Computed values

[r²SCAN] BiZn₂O₂(PO₄) (No. 62): phonon contribution to the entropy (T = 50 K) = 19 J/(mol K), phonon contribution to the entropy (T = 100 K) = 62 J/(mol K), phonon contribution to the entropy (T = 200 K) = 144 J/(mol K), phonon contribution to the entropy (T = 298 K) = 211 J/(mol K), phonon contribution to the entropy (T = 600 K) = 355 J/(mol K), phonon contribution to the entropy (T = 1000 K) = 475 J/(mol K)
[r²SCAN] perovskite TbRhO₃: phonon contribution to the entropy (T = 50 K) = 7.0 J/(mol K), phonon contribution to the entropy (T = 100 K) = 26.0 J/(mol K), phonon contribution to the entropy (T = 200 K) = 66.0 J/(mol K), phonon contribution to the entropy (T = 298 K) = 101.0 J/(mol K), phonon contribution to the entropy (T = 600 K) = 176.5 J/(mol K), phonon contribution to the entropy (T = 1000 K) = 237.5 J/(mol K)
[r²SCAN] LiOsF₆ (No. 148): phonon contribution to the entropy (T = 50 K) = 20.0 J/(mol K), phonon contribution to the entropy (T = 100 K) = 58.4 J/(mol K), phonon contribution to the entropy (T = 200 K) = 132.0 J/(mol K), phonon contribution to the entropy (T = 298 K) = 191.2 J/(mol K), phonon contribution to the entropy (T = 600 K) = 313.6 J/(mol K), phonon contribution to the entropy (T = 1000 K) = 412.0 J/(mol K)
[r²SCAN] Zr₅CSb₃ (No. 193): phonon contribution to the entropy (T = 50 K) = 26.1 J/(mol K), phonon contribution to the entropy (T = 100 K) = 94.5 J/(mol K), phonon contribution to the entropy (T = 200 K) = 209.7 J/(mol K), phonon contribution to the entropy (T = 298 K) = 288.9 J/(mol K), phonon contribution to the entropy (T = 600 K) = 439.2 J/(mol K), phonon contribution to the entropy (T = 1000 K) = 552.6 J/(mol K)
[r2SCAN+rVV10] Mg(HSeO₃)₂·4H₂O (No. 15): phonon contribution to the entropy (T = 50 K) = 34 J/(mol K), phonon contribution to the entropy (T = 100 K) = 101 J/(mol K), phonon contribution to the entropy (T = 200 K) = 225 J/(mol K), phonon contribution to the entropy (T = 298 K) = 334 J/(mol K), phonon contribution to the entropy (T = 600 K) = 584 J/(mol K), phonon contribution to the entropy (T = 1000 K) = 810 J/(mol K)
[r²SCAN] α-Li₇VN₄: phonon contribution to the entropy (T = 50 K) = 2 J/(mol K), phonon contribution to the entropy (T = 100 K) = 19 J/(mol K), phonon contribution to the entropy (T = 200 K) = 80 J/(mol K), phonon contribution to the entropy (T = 298 K) = 150 J/(mol K), phonon contribution to the entropy (T = 600 K) = 318 J/(mol K), phonon contribution to the entropy (T = 1000 K) = 461 J/(mol K)
[r²SCAN] YSc₂N₃ (No. 164): phonon contribution to the entropy (T = 50 K) = 2.4 J/(mol K), phonon contribution to the entropy (T = 100 K) = 17.4 J/(mol K), phonon contribution to the entropy (T = 200 K) = 63.0 J/(mol K), phonon contribution to the entropy (T = 298 K) = 105.0 J/(mol K), phonon contribution to the entropy (T = 600 K) = 196.8 J/(mol K), phonon contribution to the entropy (T = 1000 K) = 270.0 J/(mol K)
[r²SCAN] Cs₂Sb₃O(PO₄)₃ (No. 2): phonon contribution to the entropy (T = 50 K) = 80 J/(mol K), phonon contribution to the entropy (T = 100 K) = 187 J/(mol K), phonon contribution to the entropy (T = 200 K) = 361 J/(mol K), phonon contribution to the entropy (T = 298 K) = 496 J/(mol K), phonon contribution to the entropy (T = 600 K) = 792 J/(mol K), phonon contribution to the entropy (T = 1000 K) = 1040 J/(mol K)
[r2SCAN+rVV10] Ag2HgGeTe3Se (Cm): phonon contribution to the entropy (T = 50 K) = 96.0 J/(mol K), phonon contribution to the entropy (T = 100 K) = 188.0 J/(mol K), phonon contribution to the entropy (T = 200 K) = 309.6 J/(mol K), phonon contribution to the entropy (T = 298 K) = 385.6 J/(mol K), phonon contribution to the entropy (T = 600 K) = 523.2 J/(mol K), phonon contribution to the entropy (T = 1000 K) = 624.8 J/(mol K)
[r²SCAN] Mn₄P₆ON₁₂ (No. 217): phonon contribution to the entropy (T = 50 K) = 12 J/(mol K), phonon contribution to the entropy (T = 100 K) = 60 J/(mol K), phonon contribution to the entropy (T = 200 K) = 184 J/(mol K), phonon contribution to the entropy (T = 298 K) = 301 J/(mol K), phonon contribution to the entropy (T = 600 K) = 593 J/(mol K), phonon contribution to the entropy (T = 1000 K) = 856 J/(mol K)
[r²SCAN] MgAl2O4 (P3m1): phonon contribution to the entropy (T = 50 K) = 1.4 J/(mol K), phonon contribution to the entropy (T = 100 K) = 8.4 J/(mol K), phonon contribution to the entropy (T = 200 K) = 41.3 J/(mol K), phonon contribution to the entropy (T = 298 K) = 79.8 J/(mol K), phonon contribution to the entropy (T = 600 K) = 175.7 J/(mol K), phonon contribution to the entropy (T = 1000 K) = 259.0 J/(mol K); vs experiment: MgAl2O4 (spinel, Fd-3m): standard entropy = 80.63 J/(mol K) (298 K, calorimetry)
[r2SCAN+rVV10] BaAg₂ZrS₄ (No. 23): phonon contribution to the entropy (T = 50 K) = 59.2 J/(mol K), phonon contribution to the entropy (T = 100 K) = 132.8 J/(mol K), phonon contribution to the entropy (T = 200 K) = 239.2 J/(mol K), phonon contribution to the entropy (T = 298 K) = 311.2 J/(mol K), phonon contribution to the entropy (T = 600 K) = 444.8 J/(mol K), phonon contribution to the entropy (T = 1000 K) = 545.6 J/(mol K)
[r²SCAN] Sr₄PbO₅ (No. 79): phonon contribution to the entropy (T = 50 K) = 32 J/(mol K), phonon contribution to the entropy (T = 100 K) = 96 J/(mol K), phonon contribution to the entropy (T = 200 K) = 214 J/(mol K), phonon contribution to the entropy (T = 298 K) = 300 J/(mol K), phonon contribution to the entropy (T = 600 K) = 465 J/(mol K), phonon contribution to the entropy (T = 1000 K) = 590 J/(mol K)
[r²SCAN] Ti₄P₃ (No. 220): phonon contribution to the entropy (T = 50 K) = 5.6 J/(mol K), phonon contribution to the entropy (T = 100 K) = 34.3 J/(mol K), phonon contribution to the entropy (T = 200 K) = 105.7 J/(mol K), phonon contribution to the entropy (T = 298 K) = 162.4 J/(mol K), phonon contribution to the entropy (T = 600 K) = 275.8 J/(mol K), phonon contribution to the entropy (T = 1000 K) = 363.3 J/(mol K)
[r²SCAN] Sr₂Ag₂TeSeF₂ (No. 99): phonon contribution to the entropy (T = 50 K) = 52.8 J/(mol K), phonon contribution to the entropy (T = 100 K) = 132.8 J/(mol K), phonon contribution to the entropy (T = 200 K) = 248.0 J/(mol K), phonon contribution to the entropy (T = 298 K) = 322.4 J/(mol K), phonon contribution to the entropy (T = 600 K) = 458.4 J/(mol K), phonon contribution to the entropy (T = 1000 K) = 559.2 J/(mol K)
[r²SCAN] Zr₃Al₄C₆ (No. 166): phonon contribution to the entropy (T = 50 K) = 4 J/(mol K), phonon contribution to the entropy (T = 100 K) = 31 J/(mol K), phonon contribution to the entropy (T = 200 K) = 110 J/(mol K), phonon contribution to the entropy (T = 298 K) = 190 J/(mol K), phonon contribution to the entropy (T = 600 K) = 376 J/(mol K), phonon contribution to the entropy (T = 1000 K) = 532 J/(mol K)